DFT results

With DFT-PBEsol, we obtain for LiFeS2 (space group C2/m) a cell volume V of 110.0 Å³, a number of formula units Z of 2 and a volume per atom of 13.75 Å³.
With SevenNet-l3i5 (machine-learned potential), we obtain for TiWAl6 (space group P4/mmm) a volume of the conventional unit cell (8 atoms) of 122.7 Å³.